At the HSE06+D3(BJ) level, BiN2F5 [Immm] shows a volume of the conventional unit cell (16 atoms) of 292.3 Å³. At the SevenNet-l3i5 (machine-learned potential) level, NbWAl2Rh2 [Imm2] shows a volume of the conventional unit cell of 179.7 Å³ and a number of atoms in the cell of 12. At the r2SCAN level, fluorite-type neptunium dihydride shows a volume of the conventional unit cell of 152.3 Å³ and a number of formula units Z of 4. According to PBEsol, TaSiCSn [Pmm2] has a volume of the conventional unit cell of 66.18 Å³ and a number of atoms in the cell of 4. At the PBEsol level, Co2Al3 [P-3m1] shows a volume of the conventional unit cell of 66.55 Å³ and a number of atoms in the cell of 5. At the TM level, LiO [F-43m] shows a volume of the conventional unit cell (8 atoms) of 82.84 Å³. According to LDA, Li2PTaO6 [R3] has a volume of the conventional unit cell (hexagonal axes, 30 atoms) of 275.8 Å³ and a volume per atom of 9.192 Å³. According to r2SCAN, Ni2Cu5 [C2/c] has a volume of the conventional unit cell (28 atoms) of 312.0 Å³ and a volume per atom of 11.14 Å³. At the PBEsol level, ordered TiSi0.5Ge0.5 [Pmmm] shows a volume of the conventional unit cell of 59.51 Å³ and a number of atoms in the cell of 4. According to r2SCAN, cubic zirconium tungstate [P2_13] has a volume of the conventional unit cell (44 atoms) of 781.0 Å³. At the r2SCAN level, Ba3AlO4F [Pnma] shows a volume of the conventional unit cell of 623.5 Å³ and a number of atoms in the cell of 36. At the r2SCAN level, La2GaAl3 [Pmm2] shows a volume of the conventional unit cell of 151.4 Å³ and a number of atoms in the cell of 6. According to PET-OMAD-S (machine-learned potential), MoSiC2 [P6_3mc] has a volume of the conventional unit cell of 91.54 Å³, a number of atoms in the cell of 8 and a volume per atom of 11.44 Å³. According to r2SCAN, CeHf7O16 [P-1] has a volume of the conventional unit cell (Z = 2) of 572.2 Å³. According to r²SCAN+U+rVV10, Mn5Cl8 [R-3m] has a volume of the conventional unit cell (hexagonal axes) of 884.9 Å³, a number of atoms in the cell of 39 and a volume per atom of 22.69 Å³. According to MACE-MPA-0 (machine-learned potential), CoCu [C2/m] has a volume of the conventional unit cell of 137.4 Å³ and a number of atoms in the cell of 12.